## K2(HCO3)F·H2O (P21/m, No. 11)
r2SCAN results
averaged K self-IFC: 43 N/m
averaged H self-IFC: 246 N/m
averaged C self-IFC: 914 N/m
averaged O self-IFC: 465 N/m
averaged F self-IFC: 59 N/m

## zinc indium vanadium fluoride (ZnInVF6) (C2, No. 5)
r2SCAN+U results
averaged Zn self-IFC: 172 N/m
averaged In self-IFC: 23 N/m
averaged V self-IFC: 387 N/m
averaged F self-IFC: 103 N/m

## rubidium lithium lanthanum selenide (RbLiLa2Se4) (Cmcm, No. 63)
r2SCAN+rVV10 results
averaged Rb self-IFC: 27 N/m
averaged Li self-IFC: 50 N/m
averaged La self-IFC: 117 N/m
averaged Se self-IFC: 78 N/m

## BaAgC2O6 (C2/c, No. 15)
r2SCAN results
averaged Ag self-IFC: 123 N/m
averaged Ba self-IFC: 104 N/m
averaged C self-IFC: 817 N/m
averaged O self-IFC: 358 N/m

## lithium nitride hydride (Li4NH) (I41/a, No. 88)
r2SCAN results
averaged Li self-IFC: 77 N/m
averaged N self-IFC: 156 N/m
averaged H self-IFC: 41 N/m

## InSbSe4 (P2/m, No. 10)
r2SCAN+rVV10 results
averaged In self-IFC: 107 N/m
averaged Sb self-IFC: 159 N/m
averaged Se self-IFC: 95 N/m

## titanium monoboride (TiB) (Pnma, No. 62)
r2SCAN results
averaged Ti self-IFC: 239 N/m
averaged B self-IFC: 219 N/m

## barium scandium sulfide (Ba3Sc2S6) (I4/mmm, No. 139)
r2SCAN+rVV10 results
averaged Ba self-IFC: 62 N/m
averaged Sc self-IFC: 180 N/m
averaged S self-IFC: 97 N/m